* Si3O4N2H2 in C2/c: r2SCAN+rVV10 bulk elastic modulus 45 GPa